[r2SCAN+rVV10 shifted to the HSE06 gap] BrCl2U [Cmcm]: refractive index n (λ → ∞) = 2.07, electronic part of the relative permittivity (εel) = 4.30, optical constant n at 589 nm = 2.17, optical birefringence (λ → ∞) = 0.108, refractive-index anisotropy at 589 nm = 0.180, absorption threshold for vertical transitions at α = 1 μm⁻¹ = 2.48 eV
[DFT-r2SCAN] AsCaCuO5 [P212121]: ⟨q_Bader⟩(Ca) = 1.67 e, ⟨q_Bader⟩(Cu) = 1.36 e, ⟨q_Bader⟩(As) = 2.80 e, ⟨q_Bader⟩(O) = -1.17 e
[G0W0 from r2SCAN] aluminum monoselenide (AlSe) [R3m], start: r²SCAN: minimum direct band gap Eg (G0W0 on r2SCAN) = 3.56 eV, G₀W₀/r²SCAN gap difference Eg(direct) − Eg(fundamental) = 1.06 eV
[DFT-r2SCAN] ClO3ScSr2 [P4/nmm]: electric field gradient Vzz at Sc = 5.53 ×10²¹ V/m², Sc-site field-gradient asymmetry parameter = 0.00, Sc quadrupolar coupling constant CQ (absolute value) = 29.4 MHz, Sc NQR frequency ν_NQR (highest line) = 6.30 MHz, electric field gradient Vzz at Cl = 0.64 ×10²¹ V/m², Cl-site field-gradient asymmetry parameter = 0.00
[DFT-r2SCAN] Pr3Si2S8I [C2/c], at 600 K: median mean free path (MFP) of heat-conducting phonons = 11 nm, median group speed of heat-conducting phonon modes = 2.2 km s⁻¹, median relaxation time of heat-carrying phonons = 4.9 ps
[r2SCAN+U] FMn4O7 [P1]: bare plasma frequency ωpl = 0.30 eV, vF,rms = 1.21 ×10⁵ m/s, figure of merit ρ0λ = 716 ×10⁻¹⁶ Ω m², lowest plasma frequency ωp = 0.21 eV, ωp,max = 0.39 eV, figure of merit ρλ along the optimal transport axis = 451 ×10⁻¹⁶ Ω m²
[rVV10] FI2Y [P63/mmc]: lowest Γ-point phonon frequency excluding acoustic modes (imaginary reported as negative) = 17.36 cm-1
[DFT-r2SCAN] AtO3Tl [R3m]: hole effective mass in the ab plane = 0.49 mₑ, mh* along c = 0.33 mₑ